Formula & Symmetry & Method & Fermi-level density of states [per eV per atom] \\
\hline
trigonal MnPdIrO₆ & P-31c, no. 163 & r²SCAN+U & 0.15 \\
Sr4CaYCu4Ga2O14 & C2 & DFT (r2SCAN) & 0.12 \\
orthorhombic Y₂Ir₂Al & Immm, no. 71 & DFT (r2SCAN) & 0.46 \\
tetragonal HfNb₂Ga₂ & P4/mbm, no. 127 & DFT (r2SCAN) & 0.61 \\
monoclinic Zn₅Ga₂Al₄ & C2/m, no. 12 & DFT (r2SCAN) & 0.31 \\
La2Pd6SnB & R-3m & DFT (r2SCAN) & 0.68 \\
cubic FeCoAlSi & F-43m, no. 216 & DFT (r2SCAN) & 0.21 \\
rhombohedral Y₈GeSe₃S₄ & R-3m, no. 166 & DFT (r2SCAN) & 0.38 \\
tetragonal Sc₂Ir₅GeSi₂ & P4/mbm, no. 127 & DFT (r2SCAN) & 0.29 \\
Y4SbAsS2 & P2/m & DFT (r2SCAN) & 0.34 \\
orthorhombic Ti₂Cu₃Al₃ & Pmmm, no. 47 & DFT (r2SCAN) & 0.65 \\
tetragonal Pd₃Pt₄In & I4/mmm, no. 139 & DFT (r2SCAN) & 1.16 \\
FeNi9Ge2 & P4/mmm & DFT (r2SCAN) & 0.44 \\
orthorhombic ZrVB₂ & Amm2, no. 38 & DFT (r2SCAN) & 0.34 \\
rhombohedral Mg₁₆IrAl₁₂ & R3m, no. 160 & DFT (r2SCAN) & 0.32 \\
orthorhombic LaRhZnIn₃ & Pmma, no. 51 & DFT (r2SCAN) & 0.34 \\